DFT results

We ran PBEsol on ZnPd3Ca2 (R-3m, No. 166) and found that its unit-cell volume (hexagonal axes, 18 atoms) is 327.6 Å³ and its volume per atom is 18.20 Å³.

When AuLa (Pnma, No. 62) is calculated with vdW-DF-cx, the unit cell volume (8 atoms) is 212.4 Å³.

When In3Ge (Fm-3m, No. 225) is calculated with PBEsol, the conventional cell volume (Z = 4) is 380.9 Å³.

When NbHfTiC3 (Imm2, No. 44) is calculated with HSE06, the unit cell volume (Z = 2) is 134.0 Å³.

We ran r2SCAN on Ga2Ti5Sb (I4/mcm, No. 140) and found that its unit-cell volume (Z = 4) is 550.4 Å³.

We ran SevenNet-0 (machine-learned potential) on CaUSi4 (Pmma) (remark: not the ground state) and found that its cell volume (Z = 2) is 230.4 Å³.

When CdTiTeO6 (P312) is calculated with LDA, the cell volume (9 atoms) is 105.8 Å³ and the volume per atom is 11.75 Å³.

We ran PET-MAD-S 1.6+D3(BJ) (machine-learned potential) on cotunnite-type CdF2 and found that its unit cell volume (12 atoms) is 142.0 Å³ and its volume per atom is 11.83 Å³.

When VCoNi2 (I-4m2) is calculated with r2SCAN, the unit cell volume is 88.00 Å³ and the number of atoms in the cell is 8.

When AlCdGeAs3 (P4/nmm, No. 129) is calculated with r2SCAN+rVV10, the conventional cell volume (Z = 2) is 242.0 Å³.

We ran PBEsol on rutile NbO2 and found that its unit cell volume (6 atoms) is 70.09 Å³ and its volume per atom is 11.68 Å³.

We ran PBE on InAlHgS2Se2 (C2, No. 5) and found that its cell volume is 374.1 Å³, its number of atoms in the cell is 14 and its volume per atom is 26.72 Å³.

We ran r2SCAN+rVV10 on ScAu3Cl6 (R-3, No. 148) and found that its unit cell volume (hexagonal axes) is 717.0 Å³ and its number of formula units Z is 3.

We ran PBE on Sn8AuPd (C222, No. 21) and found that its cell volume V (Z = 2) is 510.5 Å³ and its volume per atom is 25.53 Å³.

We ran PBE on PbSiGe2 (P3m1, No. 156) and found that its unit-cell volume (8 atoms) is 218.3 Å³.

We ran AM05 on KTl3F4 (Pm) and found that its conventional cell volume is 175.7 Å³ and its number of formula units Z is 1.

We ran r2SCAN on In2Ag5 (C2/c, No. 15) and found that its volume of the unit cell is 527.2 Å³, its number of formula units Z is 4 and its volume per atom is 18.83 Å³.

When Sr2SSe (R-3m) is calculated with r2SCAN, the cell volume (hexagonal axes) is 350.9 Å³ and the number of formula units Z is 3.

We ran PET-MAD-S 1.6 (machine-learned potential) on AlGa3In2Sb6 (P3m1, No. 156) and found that its cell volume (Z = 1) is 372.4 Å³.

When Ru4GeSi (P4/mmm, No. 123) is calculated with PBEsol, the unit cell volume is 89.27 Å³, the number of formula units Z is 1 and the volume per atom is 14.88 Å³.

We ran r2SCAN on NaGdGa4 (P-6m2) and found that its unit cell volume is 119.3 Å³ and its number of formula units Z is 1.

When KAcC2N4 (I422, No. 97) is calculated with r2SCAN, the volume of the unit cell (16 atoms) is 233.6 Å³ and the volume per atom is 14.60 Å³.

When Hf2BiN (P63/mmc) is calculated with r2SCAN, the cell volume (Z = 2) is 140.6 Å³.

When BiCo3InS2 (R-3m, No. 166) is calculated with PBEsol, the unit-cell volume (hexagonal axes, 21 atoms) is 327.7 Å³.